Calculated properties

[PBEsol] PdIn2 [Fddd]: unit cell volume = 960.4 Å³, number of atoms in the cell = 48
[r2SCAN+rVV10] Y₃N₂ [R3̄m]: cell volume V (hexagonal axes, Z = 3) = 275.1 Å³
[LDA] RbNaS [P6̄m2]: unit cell volume (Z = 1) = 82.19 Å³, volume per atom = 27.40 Å³
[PET-OMat-S (machine-learned potential)] LaGa₂ [P6/mmm]: volume of the unit cell = 72.44 Å³, number of formula units Z = 1
[PBEsol] W₂Ti [Cmmm]: volume of the conventional unit cell (Z = 4) = 186.4 Å³
[N12] 2H-Ge: volume of the unit cell = 91.32 Å³, number of atoms in the cell = 4
[BEEF-vdW] Lu₂PtAl₃ [R3̄m]: unit cell volume (hexagonal axes, 18 atoms) = 337.9 Å³
[PET-OMat-S (machine-learned potential)] Ba₆MgZn₂In₃ [Immm]: conventional cell volume (Z = 2) = 911.5 Å³
[rVV10] HfSSe [P3̄m1]: cell volume V = 145.4 Å³, number of formula units Z = 2, volume per atom = 24.23 Å³
[PET-OMat-S (machine-learned potential)] Pd₃AuIn [Cmcm]: unit-cell volume = 345.0 Å³, number of atoms in the cell = 20, volume per atom = 17.25 Å³
[rev-vdW-DF2] La12Cu5Si3BSe12S16 [P1]: volume of the conventional unit cell (49 atoms) = 1127 Å³, volume per atom = 22.99 Å³
[PBE] Pb₂ZrSnO₆ [Pmm2]: cell volume = 146.0 Å³, number of formula units Z = 1